First-principles data

When Rb2Be2O3 (space group Cmce) is calculated with r²SCAN+rVV10, the net magnetic moment is 0.00 μB per formula unit.
We ran r2SCAN on BeB3P3O13 (space group P1) and found that its magnetic moment per formula unit is 0.00 μB.
When FeSi (space group Fm-3m) is calculated with RPBE (remark: not the ground state), the magnetic moment is 1.47 μB/formula unit.
When CdFe2Te4 (space group P2_1) is calculated with r2SCAN, the magnetic moment is 0.00 μB/formula unit.
When D019 Ti3Al is calculated with r2SCAN, the net magnetic moment is 0.00 μB per formula unit.
When Mg2Fe2OF6 (space group Fd-3m) is calculated with r2SCAN, the net magnetic moment is 0.00 μB per formula unit.
We ran r2SCAN on Sm3NiSi2 (space group Pnma) (remark: 4f moments left out; the magnetic order is undecided) and found that its magnetic moment is 0.94 μB/formula unit.
We ran r²SCAN+U on Fe2O3 (space group Ia-3) and found that its total spin moment is 0.00 μB per formula unit.
We ran r2SCAN on Gd16MnSi7O40 (space group P1) (remark: the magnetic order is undecided) and found that its magnetic moment per formula unit is 3.00 μB.
When double perovskite Sr2YTaO6 is calculated with HSE06, the magnetic moment per formula unit is 0.00 μB.
We ran LDA on Nb6RuPd (space group Pm-3) and found that its magnetic moment per formula unit is 0.00 μB.
We ran HSE06 on CdZnSe2 (space group P-4m2) and found that its total spin moment per formula unit is 0.00 μB.
We ran r2SCAN on CsMn2As2 (space group I4/mmm) and found that its net moment per formula unit is 0.00 μB.
When Be7C2N2 (space group P-4m2) is calculated with r2SCAN, the net moment is 0.00 μB/formula unit.
When CSb7 (space group P-3m1) is calculated with r²SCAN+rVV10, the net magnetic moment per formula unit is 0.00 μB.
When In2CoF4 (space group I4/mmm) is calculated with HSE06 (remark: another spin order may be lower), the magnetic moment is 3.00 μB per formula unit.
When MnCo (space group Amm2) is calculated with r2SCAN, the net magnetic moment is 0.00 μB per formula unit.
When Pa2Si2O9 (space group Pmmn) is calculated with r2SCAN, the net magnetic moment is 0.00 μB/formula unit.
When Zr2VS2Se4 (space group P3m1) is calculated with r2SCAN (remark: another spin order may be lower), the total magnetic moment per formula unit is 1.08 μB.
When Th2S3-type Ti2O3 is calculated with r²SCAN+U, the magnetic moment is 0.00 μB/formula unit.
When Ag5Au4 (space group I4/mmm) is calculated with r2SCAN, the magnetic moment is 0.00 μB/formula unit.
We ran r2SCAN on EuSn (space group Cmcm) and found that its magnetic moment is 7.2 μB per formula unit.
We ran optB88-vdW on NiPSe3 (space group R-3) (remark: not the ground state) and found that its total magnetic moment is 1.63 μB/formula unit.
We ran optB86b-vdW on HgPtO2 (space group C2/m) and found that its magnetic moment is 0.00 μB/formula unit.
We ran LDA on Cr3NbHf2N6 (space group P3m1) (remark: another spin order may be lower) and found that its net moment is 6.62 μB per formula unit.
We ran r2SCAN on NaSnCl3 (space group R-3) and found that its total magnetic moment is 0.00 μB/formula unit.
When Cu2MgV2O8 (space group P2_1/c) is calculated with r²SCAN+U, the net moment is 0.00 μB/formula unit.
We ran r2SCAN on HfMnRh2 (space group P4/mmm) and found that its net moment per formula unit is 4.8 μB.
We ran PBEsol on beta-MnB and found that its net moment per formula unit is 1.75 μB.
When Ti2Zn3Si (space group Cmmm) is calculated with r2SCAN, the net magnetic moment is 0.00 μB per formula unit.
We ran r2SCAN on CaMnTiN3 (space group C2/c) and found that its net magnetic moment per formula unit is 0.00 μB.
When Y5Te7 (space group C2/m) is calculated with r²SCAN+rVV10, the magnetic moment is 0.00 μB per formula unit.